1. SrLa$_{5}$N$_{6}$ (space group C2/m): r2SCAN E$_{hull}$ 50 meV/atom, cohesive energy (E$_{coh}$) 5.52 eV/atom, total DOS at the Fermi energy 0.77 per eV per atom, bare electronic specific heat coefficient γ 21.7 mJ/(mol K²), mass per unit volume 6.48 g/cc
2. Y$_{7}$Cu$_{3}$ (space group P6$_{3}$mc): r2SCAN E$_{hull}$ 31 meV/atom, cohesive energy (E$_{coh}$) 4.17 eV/atom, total DOS at the Fermi energy 0.83 per eV per atom, bare electronic specific heat coefficient γ 19.6 mJ/(mol K²), mass per unit volume 5.08 g/cc
3. Mg$_{6}$AgAl (space group I4/mmm): r2SCAN E$_{hull}$ 57 meV/atom, cohesive energy (E$_{coh}$) 2.11 eV/atom, total DOS at the Fermi energy 0.35 per eV per atom, bare electronic specific heat coefficient γ 6.64 mJ/(mol K²), mass per unit volume 2.83 g/cc
4. Sr$_{2}$Ag$_{3}$AuZn$_{4}$ (space group P-4m2): r2SCAN E$_{hull}$ 50 meV/atom, cohesive energy (E$_{coh}$) 2.44 eV/atom, total DOS at the Fermi energy 0.45 per eV per atom, bare electronic specific heat coefficient γ 10.6 mJ/(mol K²), mass per unit volume 7.36 g/cc, E$_{form}$ (SOC) -0.288 eV/atom
5. Ag$_{3}$Bi$_{3}$MnSe$_{8}$ (space group R-3m): r2SCAN+rVV10 E$_{hull}$ 45 meV/atom, cohesive energy (E$_{coh}$) 3.17 eV/atom, total DOS at the Fermi energy 0.35 per eV per atom, bare electronic specific heat coefficient γ 12.3 mJ/(mol K²), mass per unit volume 7.29 g/cc, E$_{form}$ (SOC) -0.309 eV/atom
6. Ni$_{8}$ZnGe$_{2}$ (space group C2/m): r2SCAN E$_{hull}$ 80 meV/atom, cohesive energy (E$_{coh}$) 4.37 eV/atom, total DOS at the Fermi energy 0.67 per eV per atom, bare electronic specific heat coefficient γ 17.4 mJ/(mol K²), mass per unit volume 9.13 g/cc
7. La$_{2}$Rh$_{4}$Ga$_{3}$Al (space group P-4m2): r2SCAN E$_{hull}$ 44 meV/atom, cohesive energy (E$_{coh}$) 5.08 eV/atom, total DOS at the Fermi energy 0.45 per eV per atom, bare electronic specific heat coefficient γ 10.6 mJ/(mol K²), mass per unit volume 8.17 g/cc
8. Mn$_{3}$CrTe$_{4}$ (space group P-3m1): r2SCAN E$_{hull}$ 77 meV/atom, cohesive energy (E$_{coh}$) 3.26 eV/atom, total DOS at the Fermi energy 0.51 per eV per atom, bare electronic specific heat coefficient γ 9.60 mJ/(mol K²), mass per unit volume 6.28 g/cc, E$_{form}$ (SOC) -0.469 eV/atom
9. MgZn$_{6}$Ga (space group Pmm2): r2SCAN E$_{hull}$ 86 meV/atom, cohesive energy (E$_{coh}$) 1.65 eV/atom, total DOS at the Fermi energy 0.24 per eV per atom, bare electronic specific heat coefficient γ 4.56 mJ/(mol K²), mass per unit volume 6.30 g/cc
10. Ta4Nb (space group I4/m): r2SCAN E$_{hull}$ 8 meV/atom, cohesive energy (E$_{coh}$) 7.65 eV/atom, total DOS at the Fermi energy 1.29 per eV per atom, bare electronic specific heat coefficient γ 15.25 mJ/(mol K²), mass per unit volume 15.04 g/cc, E$_{form}$ (SOC) -0.003 eV/atom
11. Mg$_{2}$Pd$_{2}$In (space group Immm): r2SCAN E$_{hull}$ 61 meV/atom, cohesive energy (E$_{coh}$) 3.36 eV/atom, total DOS at the Fermi energy 0.33 per eV per atom, bare electronic specific heat coefficient γ 3.90 mJ/(mol K²), mass per unit volume 6.76 g/cc
12. Pt$_{5}$TlAs (space group P4/mmm): r2SCAN E$_{hull}$ 35 meV/atom, cohesive energy (E$_{coh}$) 4.94 eV/atom, total DOS at the Fermi energy 0.17 per eV per atom, bare electronic specific heat coefficient γ 2.73 mJ/(mol K²), mass per unit volume 17.77 g/cc, E$_{form}$ (SOC) -0.129 eV/atom
13. Mg4ScS5 (space group I4/mmm): r2SCAN E$_{hull}$ 41 meV/atom, cohesive energy (E$_{coh}$) 4.29 eV/atom, total DOS at the Fermi energy 0.16 per eV per atom, bare electronic specific heat coefficient γ 3.9 mJ/(mol K²), mass per unit volume 2.84 g/cc
14. Hf$_{2}$Cr$_{4}$Ge$_{5}$ (space group Ibam): r2SCAN E$_{hull}$ 4 meV/atom, cohesive energy (E$_{coh}$) 4.48 eV/atom, total DOS at the Fermi energy 0.56 per eV per atom, bare electronic specific heat coefficient γ 14.5 mJ/(mol K²), mass per unit volume 8.91 g/cc, E$_{form}$ (SOC) -0.290 eV/atom
15. Zr$_{5}$Zn$_{4}$Ga (space group P4/mmm): r2SCAN E$_{hull}$ 52 meV/atom, cohesive energy (E$_{coh}$) 4.07 eV/atom, total DOS at the Fermi energy 0.49 per eV per atom, bare electronic specific heat coefficient γ 11.5 mJ/(mol K²), mass per unit volume 7.09 g/cc
16. CaMg14Bi (space group Amm2): r2SCAN E$_{hull}$ 99 meV/atom, cohesive energy (E$_{coh}$) 1.81 eV/atom, total DOS at the Fermi energy 0.38 per eV per atom, bare electronic specific heat coefficient γ 14.4 mJ/(mol K²), mass per unit volume 2.56 g/cc, E$_{form}$ (SOC) -0.037 eV/atom
17. SrRu2Sn2B (space group P4/mmm): r2SCAN E$_{hull}$ 34 meV/atom, cohesive energy (E$_{coh}$) 4.91 eV/atom, total DOS at the Fermi energy 0.33 per eV per atom, bare electronic specific heat coefficient γ 4.62 mJ/(mol K²), mass per unit volume 7.79 g/cc, E$_{form}$ (SOC) -0.393 eV/atom
18. LaRhGe (space group P2$_{1}$/c): r2SCAN E$_{hull}$ 116 meV/atom, cohesive energy (E$_{coh}$) 5.29 eV/atom, total DOS at the Fermi energy 0.73 per eV per atom, bare electronic specific heat coefficient γ 5.16 mJ/(mol K²), mass per unit volume 7.90 g/cc
19. TiNbMoPd (space group P4mm): r2SCAN E$_{hull}$ 54 meV/atom, cohesive energy (E$_{coh}$) 5.51 eV/atom, total DOS at the Fermi energy 0.77 per eV per atom, bare electronic specific heat coefficient γ 7.28 mJ/(mol K²), mass per unit volume 8.81 g/cc
20. La$_{3}$YSc$_{3}$Se$_{8}$ (space group R-3m): r2SCAN+rVV10 E$_{hull}$ 31 meV/atom, cohesive energy (E$_{coh}$) 5.51 eV/atom, total DOS at the Fermi energy 0.43 per eV per atom, bare electronic specific heat coefficient γ 15.2 mJ/(mol K²), mass per unit volume 5.59 g/cc
21. YCoSi$_{3}$ (space group Cmmm): r2SCAN E$_{hull}$ 9 meV/atom, cohesive energy (E$_{coh}$) 5.19 eV/atom, total DOS at the Fermi energy 0.51 per eV per atom, bare electronic specific heat coefficient γ 5.95 mJ/(mol K²), mass per unit volume 4.74 g/cc
22. LaRhAl2 (space group Cmcm): r2SCAN E$_{hull}$ 0.0 meV/atom, cohesive energy (E$_{coh}$) 4.98 eV/atom, total DOS at the Fermi energy 0.52 per eV per atom, bare electronic specific heat coefficient γ 4.92 mJ/(mol K²), mass per unit volume 5.94 g/cc
23. Rb6PaO6 (space group R-3): r2SCAN E$_{hull}$ 18 meV/atom, cohesive energy (E$_{coh}$) 4.17 eV/atom, total DOS at the Fermi energy 0.76 per eV per atom, bare electronic specific heat coefficient γ 23.3 mJ/(mol K²), mass per unit volume 4.85 g/cc, E$_{form}$ (SOC) -2.048 eV/atom
24. LiMgPtSb (space group F-43m): r2SCAN E$_{hull}$ 132 meV/atom, cohesive energy (E$_{coh}$) 3.54 eV/atom, total DOS at the Fermi energy 0.08 per eV per atom, bare electronic specific heat coefficient γ 0.76 mJ/(mol K²), mass per unit volume 8.50 g/cc, E$_{form}$ (SOC) -0.642 eV/atom
25. NbFeNi$_{2}$ (space group P4/mmm): r2SCAN E$_{hull}$ 119 meV/atom, cohesive energy (E$_{coh}$) 5.18 eV/atom, total DOS at the Fermi energy 0.45 per eV per atom, bare electronic specific heat coefficient γ 4.24 mJ/(mol K²), mass per unit volume 8.97 g/cc
26. Ag2ZnAl (space group Cm): r2SCAN E$_{hull}$ 11 meV/atom, cohesive energy (E$_{coh}$) 2.74 eV/atom, total DOS at the Fermi energy 0.22 per eV per atom, bare electronic specific heat coefficient γ 2.08 mJ/(mol K²), mass per unit volume 8.04 g/cc
27. Cu$_{3}$SiTe$_{4}$ (space group I-42m): r2SCAN+rVV10 E$_{hull}$ 0.0 meV/atom, cohesive energy (E$_{coh}$) 3.52 eV/atom, total DOS at the Fermi energy 0.48 per eV per atom, bare electronic specific heat coefficient γ 8.96 mJ/(mol K²), mass per unit volume 5.99 g/cc, E$_{form}$ (SOC) -0.108 eV/atom
28. YPtP (space group P6$_{3}$/mmc): r2SCAN E$_{hull}$ 9 meV/atom, cohesive energy (E$_{coh}$) 5.90 eV/atom, total DOS at the Fermi energy 0.42 per eV per atom, bare electronic specific heat coefficient γ 2.97 mJ/(mol K²), mass per unit volume 9.17 g/cc, E$_{form}$ (SOC) -1.497 eV/atom
29. FeRhPd$_{2}$Pt$_{2}$ (space group Pmc2$_{1}$): r2SCAN E$_{hull}$ 11 meV/atom, cohesive energy (E$_{coh}$) 5.12 eV/atom, total DOS at the Fermi energy 0.80 per eV per atom, bare electronic specific heat coefficient γ 11.28 mJ/(mol K²), mass per unit volume 14.56 g/cc, E$_{form}$ (SOC) -0.170 eV/atom
30. Fe4Rh3 (space group I4/mmm): r2SCAN E$_{hull}$ 82 meV/atom, cohesive energy (E$_{coh}$) 5.14 eV/atom, total DOS at the Fermi energy 0.55 per eV per atom, bare electronic specific heat coefficient γ 9.03 mJ/(mol K²), mass per unit volume 9.65 g/cc
31. Ca$_{6}$AgZn$_{2}$ (space group Immm): r2SCAN E$_{hull}$ 39 meV/atom, cohesive energy (E$_{coh}$) 2.19 eV/atom, total DOS at the Fermi energy 0.78 per eV per atom, bare electronic specific heat coefficient γ 16.47 mJ/(mol K²), mass per unit volume 2.84 g/cc
32. CoSn$_{4}$ (space group I4$_{1}$/acd): r2SCAN E$_{hull}$ 85 meV/atom, cohesive energy (E$_{coh}$) 3.47 eV/atom, total DOS at the Fermi energy 0.37 per eV per atom, bare electronic specific heat coefficient γ 4.35 mJ/(mol K²), mass per unit volume 7.95 g/cc, E$_{form}$ (SOC) 0.088 eV/atom